Simulation summary

[r²SCAN] CaScHfPt2 [I-4m2]: ħω_p (intraband, unscreened) = 3.24 eV, lowest bare plasma energy over all polarisations = 3.16 eV, lowest plasmon excitation energy = 12.31 eV, solar absorptance of an opaque sample = 51 %, daylight transmittance of a 10 nm film = 35 %, hyperbolic spectral bandwidth Δ(ħω) = 0.00 eV
[r²SCAN] MgTaNi₂ [P4/mmm]: ħω_p (intraband, unscreened) = 5.44 eV, lowest bare plasma energy over all polarisations = 4.55 eV, lowest plasmon excitation energy = 13.71 eV, LSPR quality factor −ε′/ε″ (λ = 633 nm) = 0.42, solar absorptance of an opaque sample = 38 %, daylight transmittance of a 10 nm film = 33 %
[r²SCAN] NbPt₂Cu [P4/mmm]: ħω_p (intraband, unscreened) = 6.15 eV, lowest bare plasma energy over all polarisations = 5.52 eV, LSPR quality factor −ε′/ε″ (λ = 633 nm) = 0.34, solar absorptance of an opaque sample = 35 %, daylight transmittance of a 10 nm film = 18 %, hyperbolic spectral bandwidth Δ(ħω) = 0.00 eV
[r²SCAN] MgCrNi6 [P4/mmm]: ħω_p (intraband, unscreened) = 3.26 eV, lowest bare plasma energy over all polarisations = 2.29 eV, lowest plasmon excitation energy = 10.83 eV, LSPR quality factor −ε′/ε″ (λ = 633 nm) = 0.55, solar absorptance of an opaque sample = 32 %, daylight transmittance of a 10 nm film = 15 %
[r²SCAN] BaNi₃Zn₂ [P6/mmm]: ħω_p (intraband, unscreened) = 4.44 eV, lowest bare plasma energy over all polarisations = 3.10 eV, lowest plasmon excitation energy = 10.25 eV, LSPR quality factor −ε′/ε″ (λ = 633 nm) = 0.37, solar absorptance of an opaque sample = 41 %, daylight transmittance of a 10 nm film = 34 %
[r²SCAN] Nd₂Zn₅Pb [Cmcm]: ħω_p (intraband, unscreened) = 2.96 eV, lowest bare plasma energy over all polarisations = 1.85 eV, lowest plasmon excitation energy = 13.23 eV, solar absorptance of an opaque sample = 43 %, daylight transmittance of a 10 nm film = 23 %, hyperbolic spectral bandwidth Δ(ħω) = 0.00 eV
[r²SCAN] Sr₄Cu [Pm3̄m]: ħω_p (intraband, unscreened) = 3.12 eV, lowest plasmon excitation energy = 4.41 eV, energy width of the transparent range above the plasmon = 0.00 eV, LSPR quality factor −ε′/ε″ (λ = 633 nm) = 1.2, solar absorptance of an opaque sample = 36 %, daylight transmittance of a 10 nm film = 59 %
[r²SCAN] Sc₂Ga₂Al [P4/mbm]: ħω_p (intraband, unscreened) = 3.80 eV, lowest bare plasma energy over all polarisations = 3.67 eV, lowest plasmon excitation energy = 14.55 eV, LSPR quality factor −ε′/ε″ (λ = 633 nm) = 0.11, solar absorptance of an opaque sample = 44 %, daylight transmittance of a 10 nm film = 26 %